According to DFT-r2SCAN, MgMn2SiO6 [R3, no. 146] (remark: not the ground state) has a net moment of 8.0 μB/formula unit.
According to r2SCAN+U, MgMnTi(PO4)3 [Cc, no. 9] has a total magnetic moment of 4.00 μB per formula unit.
At the DFT-r2SCAN level, CaSb4Te7 [P-3m1] shows a total moment μ_tot of 0.00 μB per formula unit.
According to DFT-r2SCAN, NaMnP [P4/nmm, no. 129] (remark: other calculations of this phase find no net moment) has a magnetic moment of 2.50 μB/formula unit.